DFT results

Sr4MgS5 in I4/mmm was studied in DD-PBE0, where its calculated band gap equals 3.6 eV.
NbCuZn in P-6m2, hexagonal was studied in PET-MAD-S 1.6 (machine-learned potential), where its elastic constant C44 equals 60.38 GPa, its Poisson's ratio (Hill average) equals 0.318, its longitudinal speed of sound in a polycrystal equals 5.055 km/s, its transverse speed of sound in a polycrystal equals 2.612 km/s and its elastic Debye temperature equals 357.6 K.
Within PET-OMat-S (machine-learned potential), AuCu3Zn4 in P4/mmm (+1.5% shear strain between [100] and [001]) is found to have a lowest optical phonon at the zone centre (negative if imaginary) of 74.26 cm⁻¹.
Within DFT (r2SCAN), Sc6PtSe2 in P-62m, hexagonal is found to have a permittivity at 633 nm (ε1) of -4.8 and a permittivity at 633 nm (ε2) of 17.
Within DFT (r2SCAN), Cs3As5O9 in P31m, trigonal is found to have an electrons per atom (filled shells, Cs 5p) of 6.0, a band centre from the valence band top (filled shells, Cs 5p) of -6.94 eV, an electrons per atom (filled shells, As 4s) of 1.3, a band centre from the valence band top (filled shells, As 4s) of -6.96 eV, an electrons per atom (filled shells, As 4p) of 1.8 and a band centre from the valence band top (filled shells, As 4p) of -3.64 eV.
Within DFT (r2SCAN), BiRh4Te7 in R3, rhombohedral is found to have a shear modulus of 56 GPa and a Young's modulus of 141 GPa.
Within r²SCAN+rVV10 with HSE06 band edges, Sb vacancy in Ga4GeSb2Te in I-42m (in the growth that favours it most) (remark: further charges may be stable) is found to have a formation energy with Fermi level at valence band top (charge -3) of 4.27 eV.
Within Eliashberg theory (on r²SCAN's linear response, with PBEsol's spin-orbit correction), Ta2BC in Cmcm, orthorhombic is found to have a Sommerfeld coefficient γ in r2SCAN, with any correction for spin-orbit coupling of 4.92 mJ/(mol K²), a superconducting temperature by anisotropic Eliashberg theory in r2SCAN, with any correction for spin-orbit coupling of 6.6 K, an electron-phonon coupling λ of 0.70, a superconducting temperature by isotropic Eliashberg theory of 5.3 K, a spread of the superconducting gap over the Fermi surface in r2SCAN, with any correction for spin-orbit coupling of 94 % and a London penetration depth without defects in r2SCAN, with any correction for spin-orbit coupling of 53 nm.
Within hybrid DFT (HSE06), Hf at the La position in a-La2O3 (site-averaged) (remark: this method missed its lab check; a learned potential made the glass; only 1 of 5 sites gave a value) is found to have a vertical level above valence band (charge -1 to 0) of 3.61 eV and a vertical level below conduction band (charge -1 to 0) of 1.31 eV.
Within DFT (r2SCAN), W3Pd in P4/nmm, tetragonal is found to have a formation energy of 0.1 eV/atom.
Within hybrid DFT (HSE06), a vacancy on the S sublattice in RbDyS2 in R-3m, rhombohedral (remark: further charges may be stable; 4f levels left out) is found to have a transition level above valence band (+2/+1) of 1.94 eV, a transition level below conduction band (+2/+1) of 1.26 eV, a transition level above valence band (+1/0) of 2.89 eV and a transition level below conduction band (+1/0) of 0.30 eV.
TmPdSn in P-62m was studied in DFT (r2SCAN), where its states at the Fermi level per eV per atom of its element (Tm 5d) equals 0.39, its states at the Fermi level per eV per atom of its element (Pd 4d) equals 0.13, its states at the Fermi level per eV per atom of its element (Sn 5s) equals 0.034 and its states at the Fermi level per eV per atom of its element (Sn 5p) equals 0.27.